DFT results

Q: What does HSE06 give for the (11-20) surface of V2IrC [P63/mmc] (4.2 Å film)?
A: The average DOS within approximately ±0.2 eV of the Fermi level is 0.520 states/eV per atom.

Q: What does LDA give for Mo3AsP2 [P-6m2, No. 187] (constrained to the Ta3AsP2 lattice)?
A: The average DOS within approximately ±0.2 eV of the Fermi level is 0.487 states/eV per atom.

Task: estimate the vdW-DF-cx result for B3AlNSb3 [R3m, No. 160].
Answer: average DOS within approximately ±0.2 eV of the Fermi level 0.268 states/eV per atom

Q: What does HSE06 give for Hf2Zr2C [P-3m1, No. 164]?
A: The average DOS within approximately ±0.2 eV of the Fermi level is 0.468 states/eV per atom, the G_VRH is 77.77 GPa, the polycrystalline Young's modulus (Hill) is 192.4 GPa, the C11 is 260.6 GPa, the C12 is 72.89 GPa and the C13 is 49.23 GPa.

Task: estimate the HSE06 result for Mn6InGaC2 [Fm-3m, No. 225] (uniaxial strain ε = +2% along [001]).
Answer: average DOS within approximately ±0.2 eV of the Fermi level 0.158 states/eV per atom, spin polarization near EF 38.80 %, highest spin moment of any atom 3.942 Bohr magnetons, strain energy per atom 3.445 meV atom⁻¹ and uniaxial tensile stress (negative in compression) 3.688 GPa

Task: estimate the PBEsol result for FeCoPt [P63/mmc, No. 194] (under an applied pressure of 6 GPa).
Answer: average DOS within approximately ±0.2 eV of the Fermi level 0.531 states/eV per atom, spin polarization near EF -48.62 %, highest spin moment of any atom 2.745 Bohr magnetons and orbital contribution to the magnetic moment of the most magnetic element 0.056 Bohr magnetons

Q: What does vdW-DF-C09 give for a FeRh4Si2(10-11) slab [R-3m, No. 166] (d_slab = 6.9 Å)?
A: The average DOS within approximately ±0.2 eV of the Fermi level is 0.621 states/eV per atom, the spin polarization near EF is -16.99 % and the highest spin moment of any atom is 3.031 Bohr magnetons.

Task: estimate the AM05 result for BaAg2As2 [I4/mmm, No. 139].
Answer: average DOS within approximately ±0.2 eV of the Fermi level 0.406 states/eV per atom

Q: What does r2SCAN+SOC give for Pd2Pt6Zr [Imm2, No. 44]?
A: The average DOS within approximately ±0.2 eV of the Fermi level is 0.830 states/eV per atom.

Q: What does PBEsol give for the (110) surface of CoPt2 [I4/mmm] (3.8 Å film)?
A: The average DOS within approximately ±0.2 eV of the Fermi level is 1.447 states/eV per atom, the spin polarization near EF is -42.93 % and the highest spin moment of any atom is 2.098 Bohr magnetons.

Task: estimate the LDA result for RuAg3Co2 [P3m1] (on the lattice of RuNi3Co2).
Answer: average DOS within approximately ±0.2 eV of the Fermi level 0.800 states/eV per atom, spin polarization near EF -10.46 % and highest spin moment of any atom 1.292 Bohr magnetons

Task: estimate the PBEsol result for SrBaTiVO6 [F-43m, No. 216] (constrained to the SrBaZrVO6 lattice).
Answer: average DOS within approximately ±0.2 eV of the Fermi level 0.337 states/eV per atom, spin polarization near EF 61.74 % and highest spin moment of any atom 0.774 Bohr magnetons

Task: estimate the rVV10 result for a two-dimensional structure of Mn2SSe2 (2L, θ = 180°, Se atop S).
Answer: average DOS within approximately ±0.2 eV of the Fermi level 0.497 states/eV per atom, spin polarization near EF 25.87 %, highest spin moment of any atom 3.723 Bohr magnetons and bilayer E_bind per unit area 0.456 J/m²

Task: estimate the r2SCAN result for Y5GaAl4 [P4/mmm, No. 123].
Answer: average DOS within approximately ±0.2 eV of the Fermi level 0.342 states/eV per atom

Q: What does r2SCAN+D3(BJ) give for BaAu2ZnGa [I-4m2]?
A: The average DOS within approximately ±0.2 eV of the Fermi level is 0.463 states/eV per atom.

Q: What does PBEsol give for SrAgAl3Ga3 [P4mm, No. 99] (biaxially strained by -1% in the (100) plane) (remark: doubtful)?
A: The average DOS within approximately ±0.2 eV of the Fermi level is 0.246 states/eV per atom.

Q: What does PBEsol give for a Mg2Y(001) slab [I41/amd, No. 141] (d_slab = 6.9 Å)?
A: The average DOS within approximately ±0.2 eV of the Fermi level is 1.019 states/eV per atom.

Q: What does WC give for Pt5Au [P4/mmm, No. 123]?
A: The average DOS within approximately ±0.2 eV of the Fermi level is 1.496 states/eV per atom.

Task: estimate the MS0 result for ZnGe [C2/m].
Answer: average DOS within approximately ±0.2 eV of the Fermi level 0.208 states/eV per atom and mean magnitude of the group velocity on the Fermi surface 9.897 10⁵ m/s

Task: estimate the PBEsol result for a DyCuSb2(100) slab [P4/nmm, No. 129] (d_slab = 4.3 Å).
Answer: average DOS within approximately ±0.2 eV of the Fermi level 1.925 states/eV per atom, spin polarization near EF -84.21 % and highest spin moment of any atom 4.513 Bohr magnetons

Task: estimate the r2SCAN+SOC result for La2Sc2HfZrPt4 [C222, No. 21].
Answer: average DOS within approximately ±0.2 eV of the Fermi level 0.799 states/eV per atom

Q: What does r2SCAN give for HfZrNi4 [F-43m, No. 216]?
A: The average DOS within approximately ±0.2 eV of the Fermi level is 0.740 states/eV per atom.

Task: estimate the BEEF-vdW result for the (111) surface of K2IrBr6 [Fm-3m] (5.9 Å film).
Answer: average DOS within approximately ±0.2 eV of the Fermi level 1.222 states/eV per atom

Q: What does LDA give for Y2Ni2Ga [Immm, No. 71] (biaxially strained by -1.5% in the (001) plane)?
A: The average DOS within approximately ±0.2 eV of the Fermi level is 0.737 states/eV per atom, the strain energy per atom is 4.159 meV atom⁻¹ and the average in-plane stress (tensile positive) is -2.416 GPa.

Task: estimate the HISS result for Ca4Ni [Pm-3m, No. 221].
Answer: average DOS within approximately ±0.2 eV of the Fermi level 0.575 states/eV per atom

Task: estimate the vdW-DF-C09 result for SrCuGe [P63/mmc, No. 194].
Answer: average DOS within approximately ±0.2 eV of the Fermi level 0.907 states/eV per atom

Q: What does HSE12s give for ScZr4Zn [Cmmm, No. 65] (constrained to the ScZr4Mg lattice)?
A: The average DOS within approximately ±0.2 eV of the Fermi level is 0.705 states/eV per atom.

Q: What does HSE06 give for YNi2In [P63/mmc, No. 194]?
A: The average DOS within approximately ±0.2 eV of the Fermi level is 0.479 states/eV per atom.

Task: estimate the PBEsol result for an IrBi2(001) slab [C2/m, No. 12] (d_slab = 5.8 Å) (remark: doubtful: the cells may differ in a second way, such as a distortion that only some of them made, so their differences needn't come from the stated change).
Answer: average DOS within approximately ±0.2 eV of the Fermi level 0.683 states/eV per atom

Task: estimate the rVV10 result for a two-dimensional structure of NbWS3Se [Pm, No. 6] (2 layers thick).
Answer: average DOS within approximately ±0.2 eV of the Fermi level 0.477 states/eV per atom

Q: What does WC give for HgO [P63mc]?
A: The average DOS within approximately ±0.2 eV of the Fermi level is 0.089 states/eV per atom.

Q: What does HSE06 give for SrY2S3 [P-3m1, No. 164] (initial space group P-3m1, form 2)?
A: The average DOS within approximately ±0.2 eV of the Fermi level is 0.245 states/eV per atom.